[r2SCAN] ScPt2Ge (space group Cmcm): ε′(633 nm) = 11, absorptive part ε_2 of the complex permittivity for 633 nm light = 21
[r2SCAN] LaIr4Ge2 (space group P42/mnm): ε′(633 nm) = 10, absorptive part ε_2 of the complex permittivity for 633 nm light = 24
[r2SCAN] Sc4PtAu3 (space group Pmmm): ε′(633 nm) = -4.1, absorptive part ε_2 of the complex permittivity for 633 nm light = 5.4
[r2SCAN] Co2Cu (space group P-3m1): ε′(633 nm) = -12, absorptive part ε_2 of the complex permittivity for 633 nm light = 19
[r2SCAN] YInSn (space group Cmcm): ε′(633 nm) = -5.5, absorptive part ε_2 of the complex permittivity for 633 nm light = 20
[r2SCAN] Pd2Pt5Zn2 (space group C2/m): ε′(633 nm) = -16, absorptive part ε_2 of the complex permittivity for 633 nm light = 25
[r2SCAN] LaNiPdZn (space group R3m): ε′(633 nm) = -5.0, absorptive part ε_2 of the complex permittivity for 633 nm light = 21
[r2SCAN] Sr2Pd4In3Sn (space group P-4m2): ε′(633 nm) = -13, absorptive part ε_2 of the complex permittivity for 633 nm light = 9.1
[r2SCAN] CaIrN (space group P42/mmc): ε′(633 nm) = -3.4, absorptive part ε_2 of the complex permittivity for 633 nm light = 5.1
[r2SCAN] YZr3Ru4 (space group R-3m): ε′(633 nm) = 1.3, absorptive part ε_2 of the complex permittivity for 633 nm light = 20
[r2SCAN] ZrIrPt2 (space group P4/mmm): ε′(633 nm) = 10, absorptive part ε_2 of the complex permittivity for 633 nm light = 23
[r2SCAN] La2Pt4Sn3Bi (space group P-4m2): ε′(633 nm) = -3.6, absorptive part ε_2 of the complex permittivity for 633 nm light = 13
[r2SCAN] NaPt3B (space group P6/mmm): ε′(633 nm) = -9.4, absorptive part ε_2 of the complex permittivity for 633 nm light = 18
[r2SCAN] BaCaGe2 (space group Pnma): ε′(633 nm) = 13, absorptive part ε_2 of the complex permittivity for 633 nm light = 12
[r2SCAN] LaHfIn6 (space group P4/mmm): ε′(633 nm) = -10, absorptive part ε_2 of the complex permittivity for 633 nm light = 27
[r2SCAN] ε-niobium nitride (space group P63/mmc): ε′(633 nm) = -19, absorptive part ε_2 of the complex permittivity for 633 nm light = 19